{"compound": "Zn3S2Se", "space_group": "P63mc", "system": "at 8 GPa", "method": "DFT-LDA", "computed Eg [eV]": 1.8}